With r2SCAN meta-GGA, we obtain for FeCoPd3 (P2_1/m) an average QTAIM atomic volume of Fe of 10.7 Å³, an average QTAIM atomic volume of Co of 11.2 Å³ and an average QTAIM atomic volume of Pd of 15.6 Å³.

With r2SCAN meta-GGA, we obtain for RhPd14Cu (Amm2) a magnetic moment at the Rh site of 1.33 Bohr magnetons and a magnetic moment at the Cu site of 0.08 Bohr magnetons.

With r2SCAN+rVV10, we obtain for the (001) surface of Al2SiTe (I-42d) (ending in half a plane of Al over SiTe, from the bulk band edges) a surface electron affinity (EA) of 4.0 eV.

With r2SCAN meta-GGA, we obtain for MgIrSi2 (Cmcm) a mean imaginary part of the interband dielectric function from 800 to 2500 nm of 20.

With DFT (PBEsol), we obtain for CaLaNiCu (Amm2) a formation enthalpy of -0.2 eV/atom.

With r2SCAN+rVV10, we obtain for Sr6In2ON (Fm-3m) a principal component of the electric field gradient at the strontium site of -12.7 ×10²¹ V/m², an EFG asymmetry parameter η at the Sr site of 0.03, a Sr quadrupolar coupling constant CQ (absolute value) of 93.9 MHz, a highest Sr NQR frequency of 15.6 MHz, a principal component of the electric field gradient at the indium site of 1.35 ×10²¹ V/m² and an EFG asymmetry parameter η at the In site of 0.00.

With DFT-LDA, we obtain for the ZrNbMn2 (110) surface (P4/mmm) (4.3 Å thick) a magnetic moment of 0.7 μ_B/atom.

Calculations on the orthorhombic lanthanum indium oxide (001) surface (Pnma) (O-terminated, with 2 O and La beneath, from the bulk band edges) with r2SCAN meta-GGA yield a surface electron affinity (EA) of 2.1 eV.

With r2SCANh, we obtain for Zn2SnSiAs4 (I-4) a static k value of 13.

With r2SCAN meta-GGA, we obtain for the interchange of one Be atom and one Sn atom in BeSnAsP (I2_12_12_1) (charge: 0) an antisite pair formation energy (nearby sites) of 0.99 eV.

With r2SCAN + spin-orbit coupling, we obtain for holes in chalcopyrite CuGaS2 (I-42d) a thermopower at 900 K for a doping level of 1e+18 cm⁻³ of 750 μV/K, a thermopower at 900 K for a doping level of 1e+19 cm⁻³ of 557 μV/K, a thermopower at 900 K for a doping level of 1e+20 cm⁻³ of 362 μV/K and a thermopower at 900 K for a doping level of 1e+21 cm⁻³ of 185 μV/K.

With optB88-vdW, we obtain for AuSi4As2 (C2/m) (using the AuSi4P2 cell parameters) a N(E) within ~0.2 eV of EF of 0.255 states/eV per atom.

Calculations on a V_Si center in y-YPS (on the 2e position, fractional coordinates 0.15, 0.25, 0.57) with r2SCAN with HSE06 band edges yield an emission linewidth at room temperature for hole capture by the -4 charge state of 0.61 eV.

With r2SCAN meta-GGA, we obtain for EuNi5 (P6/mmm) a principal component of the electric field gradient at the europium site of 4.81 ×10²¹ V/m², an EFG asymmetry parameter η at the Eu site of 0.00, a Eu quadrupolar coupling constant CQ (absolute value) of 105 MHz and a highest Eu NQR frequency of 31.5 MHz.

Calculations on Ga5N2As3 (R3m) (using the Ga5N2P3 cell parameters) with r2SCAN meta-GGA yield a softest optical mode frequency at q = 0 (negative if unstable) of 42.65 cm^-1.

With r2SCAN meta-GGA, we obtain for hafnium molybdate (P-3m1) an ε∞ (r2SCAN) of 3.75.

With r2SCAN meta-GGA, we obtain for NiRu4Ir4 (I4/mmm) a N_3d(EF) of Ni in states/(eV·Ni atom) of 0.59, a N_4d(EF) of Ru in states/(eV·Ru atom) of 0.93 and a N_5d(EF) of Ir in states/(eV·Ir atom) of 0.69.

With r2SCAN meta-GGA, we obtain for Th2Re2Si2C (C2/m) a plasma frequency ωp of 1.64 eV, a root-mean-square Fermi velocity of 2.66 ×10⁵ m/s, a ρλ of 54.1 ×10⁻¹⁶ Ω m², a smallest principal plasma frequency of 1.45 eV, a maximum plasma energy ħω_p of 1.97 eV and a resistivity scaling figure of merit ρλ for the best axis of 37.2 ×10⁻¹⁶ Ω m².

With r2SCAN+rVV10, we obtain for a-Si0.79Al0.21O1.548N0.231 (remark: a learned potential made the glass; the cells have voids; this method failed its lab check; its conductivities tend to be low) a κAF at room temperature of 0.969 W/mK and a heat diffusivity at room temperature of 0.528 mm²/s.

With r2SCAN meta-GGA, we obtain for NbAgIn2 (P4/mmm) a first-neighbor distance r(Ag–In) of 2.98 Å and a first-neighbor distance r(Nb–In) of 2.98 Å.

With HSE06 hybrid DFT, we obtain for valence-band holes in holmium oxide chloride (P4/nmm) a (PF/τ)_max (300 K) of 31 ×10¹⁰ W/(m K² s), a (PF/τ)_max (600 K) of 71 ×10¹⁰ W/(m K² s) and a (PF/τ)_max (900 K) of 92 ×10¹⁰ W/(m K² s).

Calculations on TaNb3C2P2 (P3m1) with mBEEF yield a formation enthalpy of -0.8 eV/atom.

Calculations on Na5CmO4 (Immm) with r2SCAN shifted to the HSE06 gap yield a calculated optical absorption onset relative to Eg of 0.22 eV, a threshold energy for direct absorption of 10 per micrometer of 4.43 eV, a direct absorption coefficient at 589 nm of 0.00 per μm and a theoretical maximum power conversion efficiency of a 0.5 μm thick solar cell from direct absorption of 6.4 %.

Calculations on Ca3PbTi4O12 (Pm) with r2SCAN shifted to the HSE06 gap yield a 589 nm refractive index for polarization 8° off the c-axis of 2.39, a nb(589 nm) of 2.42 and a 589 nm index of refraction with vibration direction approximately normal to (100) of 2.44.